Calculated properties

HSE06 run on Ga7 La8 O24 Rh1 (space group P-1) finished: total magnetization = 0.00 μB per formula unit
r2SCAN run on CrRhF6 (space group P-31c) (remark: another spin order may be lower) finished: total magnetic moment = 3.00 μB per formula unit
PBE run on Pt1 Te4 V1 (space group P2/m) (remark: other calculations of this phase find no net moment) finished: total spin moment = 1.65 μB/formula unit
r2SCAN+U run on Ca2 Cu1 O8 P2 (space group C2/m) finished: magnetic moment per formula unit = 0.00 μB
r2SCAN run on MnIr2Al4 (space group Immm) finished: net moment = 0.00 μB/formula unit
r2SCAN run on Ge1 O8 Sn3 (space group Immm) finished: net moment = 0.00 μB/formula unit
r2SCAN run on Cd1 Hf3 N1 (space group Cmcm) finished: total magnetic moment = 0.00 μB/formula unit
r2SCAN+rVV10 run on Al3 K1 P4 Sn1 (space group R3m) finished: magnetic moment = 0.00 μB/formula unit
MS1 run on Co1 In1 Pt2 (space group P4/mmm) (remark: another spin order may be lower) finished: total magnetic moment = 1.96 μB per formula unit
rev-vdW-DF2 run on Co1 H2 Ti2 (space group I4/mmm) (remark: another spin order may be lower) finished: magnetic moment = 0.78 μB/formula unit
r2SCAN run on Sr-122 (space group I4/mmm) (remark: in its own antiferromagnetic order) finished: net moment = 0.00 μB/formula unit
r2SCAN+U run on aluminum orthoborate (space group C2/c) finished: magnetic moment = 0.00 μB per formula unit
r2SCAN run on H1 Tc7 (space group R-3) finished: net magnetic moment = 0.00 μB/formula unit
r2SCAN run on Co3Ge2Si (space group P1) finished: magnetic moment = 0.00 μB/formula unit
r2SCAN run on Cu4 La1 Pd1 (space group F-43m) finished: net magnetic moment = 0.00 μB per formula unit
r2SCAN+rVV10 run on Cl1 Hg1 I3 (space group P1) finished: total magnetic moment per formula unit = 0.00 μB